First-principles data

crystal  symmetry  method  result
FeNi4Cu2  C2/m  PBEsol+SOC  total moment μ_tot 4.60 μB per formula unit
Ba2 H4 Pd1  Pnma  r2SCANh  net magnetic moment per f.u. 0.00 μ_B
SnTaV2O8  Cmmm  r2SCAN+U  total spin moment 3.0 μB per formula unit
F6 Fe1 Li1 Mn1  P312  r2SCAN+U  total magnetic moment 0.00 μB/formula unit